DFT results

DFT-r2SCAN predicts that tetragonal NaLiU<sub>2</sub>S<sub>5</sub> in I4/m has an E_above_hull of 69 meV per atom, an atomization energy per atom of 4.82 eV atom⁻¹, a ρ of 5.54 g/cm³ and an E<sub>form</sub> (SOC) of -1.675 eV atom⁻¹.
DFT (LDA) gives trigonal Ti<sub>3</sub>Mo<sub>2</sub>Si<sub>3</sub>C<sub>8</sub> in P3m1 (remark: doubtful: it includes the strain energy of another functional's geometry) an enthalpy of formation of 0.10 eV atom⁻¹.